According to r2SCAN meta-GGA, Al3Y3Si2 in Cmcm, #63 has a wavelength of the reflectance dip of 720 nm and a reflectance at the dip of 49 %.
At the r2SCAN meta-GGA level, a (100)-oriented surface of Ti4La2O11 in C2/c, #15 (O termination above La) shows an outward shift δz of outer O atoms with respect to mid-slab of 0.09 Å.
According to r2SCAN+rVV10, amorphous Ge25S57Sb18 (remark: a learned potential made the glass; this method failed its lab check; its conductivities tend to be low) has an Allen–Feldman (AF) thermal conductivity at room temperature of 0.187 W/m-K and a coefficient of thermal diffusivity at room temperature of 0.133 mm²/s.
At the r2SCAN meta-GGA level, CuLuS2 in P3m1, #156 shows a vibrational free energy at 50 K of 34 meV atom⁻¹, a vibrational free energy at 100 K of 30 meV atom⁻¹, a vibrational free energy at 200 K of 11 meV atom⁻¹, a vibrational free energy at 298 K of -18 meV atom⁻¹, a vibrational free energy at 600 K of -150 meV atom⁻¹ and a vibrational free energy at 1000 K of -384 meV atom⁻¹.
According to r2SCAN + SOC, CB electrons in CoPSe in P2_1/c, #14 (remark: The undoped crystal's own electrons and holes change the coefficient by 10 μV/K or more up to 10¹⁸ per cm³ at 300 K, up to 10¹⁹ at 600 K and up to 10²⁰ at 900 K, and the second set's often at heavier doping and lower temperature too. Those values, of which some even have their sign reversed, hang on the gap, and on giving electrons and holes the same relaxation time. r2SCAN usually makes a gap too narrow. HSE06 gives these bands a gap of 0.92 eV) has a Seebeck coefficient (1e+18 cm⁻³ doping, 300 K) of -513 μV K⁻¹, a Seebeck coefficient (1e+19 cm⁻³ doping, 300 K) of -381 μV K⁻¹, a Seebeck coefficient (1e+20 cm⁻³ doping, 300 K) of -196 μV K⁻¹ and a Seebeck coefficient (1e+21 cm⁻³ doping, 300 K) of -64 μV K⁻¹.
At the r2SCAN+rVV10 level, Bi3Sr10Sb3 in P-62m, #189 shows a computed Eg (with SOC) of 0.00 eV.
According to r2SCAN meta-GGA, La2Se3O10 in C2/c, #15 has a magnetization M of 0.00 μB/atom.
At the r2SCAN+rVV10 with HSE06 band edges level, a vanadium atom occupying a Ga lattice site in GaAgSiSe4 in I-4, #82 shows a number of unpaired spins in charge state +1 of 1, a number of unpaired spins in charge state 0 of 2 and a number of unpaired spins in charge state -1 of 3.